DFT (r2SCAN) run on Cu2AsSe3 (space group Fdd2) finished: formation energy relative to the convex hull = 60 meV per atom, cohesive energy E_c = 3.17 eV atom⁻¹, Fermi-level density of states = 0.61 per eV per atom, band-structure Sommerfeld coefficient γ_band = 8.64 mJ/(mol K²), density ρ = 5.45 g/cm^3
DFT (r2SCAN) run on Nd7Co6Al7 (space group P4/mbm) finished: formation energy relative to the convex hull = 56 meV per atom, Fermi-level density of states = 0.43 per eV per atom, band-structure Sommerfeld coefficient γ_band = 20.4 mJ/(mol K²), density ρ = 6.44 g/cm^3, total magnetic moment μ_tot excluding 4f electrons = 0.00 μB per formula unit
r2SCAN+rVV10 run on Ba4RhTeI2 (space group P2/m) finished: formation energy relative to the convex hull = 13 meV per atom, cohesive energy E_c = 3.93 eV atom⁻¹, Fermi-level density of states = 0.47 per eV per atom, band-structure Sommerfeld coefficient γ_band = 8.96 mJ/(mol K²), density ρ = 5.22 g/cm^3, SOC-corrected formation energy = -1.404 eV atom⁻¹
DFT (r2SCAN) run on La2YAg2 (space group P2_1/m) finished: formation energy relative to the convex hull = 37 meV per atom, cohesive energy E_c = 3.74 eV atom⁻¹, Fermi-level density of states = 0.91 per eV per atom, band-structure Sommerfeld coefficient γ_band = 10.70 mJ/(mol K²), density ρ = 6.84 g/cm^3
DFT (r2SCAN) run on HfPdZn (space group P4/mmm) finished: formation energy relative to the convex hull = 37 meV per atom, cohesive energy E_c = 4.53 eV atom⁻¹, Fermi-level density of states = 0.29 per eV per atom, band-structure Sommerfeld coefficient γ_band = 2.04 mJ/(mol K²), density ρ = 11.73 g/cm^3, SOC-corrected formation energy = -0.547 eV atom⁻¹
DFT (r2SCAN) run on Sr6Ni2Ag (space group Immm) finished: formation energy relative to the convex hull = 88 meV per atom, cohesive energy E_c = 2.54 eV atom⁻¹, Fermi-level density of states = 0.50 per eV per atom, band-structure Sommerfeld coefficient γ_band = 10.71 mJ/(mol K²), density ρ = 3.95 g/cm^3
DFT (r2SCAN) run on PdCuSn4 (space group I4/mcm) finished: formation energy relative to the convex hull = 125 meV per atom, cohesive energy E_c = 3.55 eV atom⁻¹, Fermi-level density of states = 0.36 per eV per atom, band-structure Sommerfeld coefficient γ_band = 5.04 mJ/(mol K²), density ρ = 8.39 g/cm^3, SOC-corrected formation energy = -0.038 eV atom⁻¹
DFT (r2SCAN) run on Cu3S2 (space group P-42_1m) finished: formation energy relative to the convex hull = 0.0 meV per atom, cohesive energy E_c = 3.79 eV atom⁻¹, Fermi-level density of states = 0.66 per eV per atom, band-structure Sommerfeld coefficient γ_band = 7.75 mJ/(mol K²), density ρ = 5.53 g/cm^3
DFT (r2SCAN) run on Sc2CoIn (space group P4/mmm) finished: formation energy relative to the convex hull = 0.0 meV per atom, cohesive energy E_c = 4.26 eV atom⁻¹, Fermi-level density of states = 0.44 per eV per atom, band-structure Sommerfeld coefficient γ_band = 4.12 mJ/(mol K²), density ρ = 5.73 g/cm^3
DFT (r2SCAN) run on BaSrMgIn (space group F-43m) finished: formation energy relative to the convex hull = 57 meV per atom, cohesive energy E_c = 2.29 eV atom⁻¹, Fermi-level density of states = 0.87 per eV per atom, band-structure Sommerfeld coefficient γ_band = 8.24 mJ/(mol K²), density ρ = 4.06 g/cm^3
DFT (r2SCAN) run on Nb2PdIn (space group Pmma) finished: formation energy relative to the convex hull = 0.0 meV per atom, cohesive energy E_c = 5.16 eV atom⁻¹, Fermi-level density of states = 0.53 per eV per atom, band-structure Sommerfeld coefficient γ_band = 5.00 mJ/(mol K²), density ρ = 9.51 g/cm^3
DFT (r2SCAN) run on LaPtAlGe (space group Cmcm) finished: formation energy relative to the convex hull = 0.0 meV per atom, cohesive energy E_c = 5.40 eV atom⁻¹, Fermi-level density of states = 0.58 per eV per atom, band-structure Sommerfeld coefficient γ_band = 5.44 mJ/(mol K²), density ρ = 8.53 g/cm^3, SOC-corrected formation energy = -1.125 eV atom⁻¹
DFT (r2SCAN) run on Au2CuIn (space group I-4m2) finished: formation energy relative to the convex hull = 60 meV per atom, cohesive energy E_c = 3.39 eV atom⁻¹, Fermi-level density of states = 0.28 per eV per atom, band-structure Sommerfeld coefficient γ_band = 2.68 mJ/(mol K²), density ρ = 14.04 g/cm^3, SOC-corrected formation energy = -0.117 eV atom⁻¹
DFT (r2SCAN) run on CrPd6Cu3 (space group P2_1/m) finished: formation energy relative to the convex hull = 42 meV per atom, cohesive energy E_c = 4.07 eV atom⁻¹, Fermi-level density of states = 0.71 per eV per atom, band-structure Sommerfeld coefficient γ_band = 16.8 mJ/(mol K²), density ρ = 10.53 g/cm^3
DFT (r2SCAN) run on ZnGeAsP (space group R3m) finished: formation energy relative to the convex hull = 48 meV per atom, cohesive energy E_c = 3.11 eV atom⁻¹, Fermi-level density of states = 0.03 per eV per atom, band-structure Sommerfeld coefficient γ_band = 0.32 mJ/(mol K²), density ρ = 4.73 g/cm^3
DFT (r2SCAN) run on LaFeN3 (space group P2_1/m) finished: formation energy relative to the convex hull = 195 meV per atom, cohesive energy E_c = 5.21 eV atom⁻¹, Fermi-level density of states = 0.05 per eV per atom, band-structure Sommerfeld coefficient γ_band = 0.60 mJ/(mol K²), density ρ = 5.99 g/cm^3
DFT (r2SCAN) run on tulameenite (FePt2Cu) finished: formation energy relative to the convex hull = 21 meV per atom, cohesive energy E_c = 5.29 eV atom⁻¹, Fermi-level density of states = 0.29 per eV per atom, band-structure Sommerfeld coefficient γ_band = 2.76 mJ/(mol K²), density ρ = 15.46 g/cm^3, SOC-corrected formation energy = -0.289 eV atom⁻¹; vs measured: density 15.62 g/cm³ (tulameenite, calculated from X-ray cell)
DFT (r2SCAN) run on CaCuZn (space group Pnma) finished: formation energy relative to the convex hull = 10 meV per atom, cohesive energy E_c = 2.69 eV atom⁻¹, Fermi-level density of states = 0.54 per eV per atom, band-structure Sommerfeld coefficient γ_band = 3.78 mJ/(mol K²), density ρ = 4.83 g/cm^3
DFT (r2SCAN) run on Ba2Cu3RhF12 (space group R-3m) finished: formation energy relative to the convex hull = 109 meV per atom, cohesive energy E_c = 4.27 eV atom⁻¹, Fermi-level density of states = 0.49 per eV per atom, band-structure Sommerfeld coefficient γ_band = 20.7 mJ/(mol K²), density ρ = 5.06 g/cm^3
r2SCAN+rVV10 run on Rb8PaO6 (space group R-3) finished: formation energy relative to the convex hull = 0.0 meV per atom, cohesive energy E_c = 3.93 eV atom⁻¹, Fermi-level density of states = 0.12 per eV per atom, band-structure Sommerfeld coefficient γ_band = 4.2 mJ/(mol K²), density ρ = 3.74 g/cm^3, SOC-corrected formation energy = -1.897 eV atom⁻¹
DFT (r2SCAN) run on Ca7Pt2Au2 (space group Imm2) finished: formation energy relative to the convex hull = 22 meV per atom, cohesive energy E_c = 3.75 eV atom⁻¹, Fermi-level density of states = 0.42 per eV per atom, band-structure Sommerfeld coefficient γ_band = 10.9 mJ/(mol K²), density ρ = 5.93 g/cm^3, SOC-corrected formation energy = -0.753 eV atom⁻¹
r2SCAN+rVV10 run on La8As3NS3 (space group R-3m) finished: formation energy relative to the convex hull = 74 meV per atom, cohesive energy E_c = 5.69 eV atom⁻¹, Fermi-level density of states = 0.48 per eV per atom, band-structure Sommerfeld coefficient γ_band = 16.9 mJ/(mol K²), density ρ = 5.72 g/cm^3
DFT (r2SCAN) run on Nb4V2Mo3 (space group P-3m1) finished: formation energy relative to the convex hull = 56 meV per atom, cohesive energy E_c = 5.83 eV atom⁻¹, Fermi-level density of states = 0.90 per eV per atom, band-structure Sommerfeld coefficient γ_band = 19.08 mJ/(mol K²), density ρ = 8.67 g/cm^3
DFT (r2SCAN) run on Sr2MgIn4Ga3 (space group P-4m2) finished: formation energy relative to the convex hull = 37 meV per atom, cohesive energy E_c = 2.76 eV atom⁻¹, Fermi-level density of states = 0.23 per eV per atom, band-structure Sommerfeld coefficient γ_band = 5.3 mJ/(mol K²), density ρ = 5.67 g/cm^3